Simulation summary

| crystal | space group | method | result |
|---|---|---|---|
| W₅B₂₁ | No. 176 | revPBE+D3 | unit cell volume (Z = 2) 432.6 Å³; volume per atom 8.320 Å³ |
| In₄Al₂B₂Sb₇As | No. 38 | DFT-r2SCAN | unit cell volume (Z = 2) 901.7 Å³ |
| SrSnO₃ | No. 148 | HSEsol+SOC | unit cell volume (hexagonal axes) 428.6 Å³; number of formula units Z 6 |
| Ba₃Rh₂O₇ | No. 139 | DFT-r2SCAN | unit cell volume 343.7 Å³; number of atoms in the cell 24; volume per atom 14.32 Å³ |
| Ni₃Se₄O₂ | No. 146 | DFT (LDA) | unit-cell volume (hexagonal axes, Z = 3) 423.2 Å³ |
| ZnWO₄ | No. 152 | DFT-r2SCAN | unit-cell volume 326.7 Å³; number of atoms in the cell 18 |
| Y₅Se₇ | No. 12 | r2SCAN+rVV10 | unit cell volume (24 atoms) 616.8 Å³; volume per atom 25.70 Å³ |
| TaGaAl₂ | No. 139 | DFT-r2SCAN | unit cell volume 125.0 Å³; number of atoms in the cell 8; volume per atom 15.62 Å³ |
| BrCl | Aem2 | r2SCAN+rVV10 | volume of the conventional unit cell (8 atoms) 224.7 Å³ |
| delta-YH₂ | - | PET-MAD-S 1.6 (machine-learned potential) | conventional cell volume 141.8 Å³; number of atoms in the cell 12 |
| CaCdPF | No. 129 | DFT (LDA) | volume of the unit cell 137.1 Å³; number of formula units Z 2 |
| PrNi₅Sn | No. 194 | DFT-PBE | conventional cell volume (28 atoms) 415.8 Å³; volume per atom 14.85 Å³ |